Computed values

At the r2SCAN+U shifted to the HSE06 gap level, K$_{2}$MnCl$_{2}$F$_{2}$ in No. 139 shows a refractive index extrapolated to infinite wavelength of 1.58, an electronic part of the relative permittivity (ε$_{el}$) of 2.51, an index of refraction at 589 nm of 1.60, a Δn(λ → ∞) of 0.043, a Δn at 589 nm of 0.046 and an Abbe number of 55.
According to r2SCAN shifted to the HSE06 gap, JBW-type SiO$_{2}$ has a refractive index extrapolated to infinite wavelength of 1.39, an electronic part of the relative permittivity (ε$_{el}$) of 1.94, an index of refraction at 589 nm of 1.40, a Δn(λ → ∞) of 0.002, a Δn at 589 nm of 0.002 and an Abbe number of 87. Measurements on SiO2 (amorphous) find an electronic permittivity of 2.13. Measurements on SiO2 (phase not stated) find a refractive index of 1.54 (powder, filler pigment). Measurements on SiO2 (quartz (amethyst), P3121) find a size of the birefringence of 0.009 (single crystal).
According to r2SCAN+rVV10 shifted to the HSE06 gap, C16H24N6O10 in P-1 has a refractive index extrapolated to infinite wavelength of 1.82, an electronic part of the relative permittivity (ε$_{el}$) of 3.31, an index of refraction at 589 nm of 2.10, a Δn(λ → ∞) of 0.431, a Δn at 589 nm of 0.974 and a direct absorption onset at α = 1 μm⁻¹ of 2.16 eV.
At the r2SCAN shifted to the HSE06 gap level, Li$_{2}$PbTeO$_{6}$ in No. 146 shows a refractive index extrapolated to infinite wavelength of 2.12, an electronic part of the relative permittivity (ε$_{el}$) of 4.49, an index of refraction at 589 nm of 2.23, a Δn(λ → ∞) of 0.008, a Δn at 589 nm of 0.030 and a direct absorption onset at α = 1 μm⁻¹ of 2.84 eV.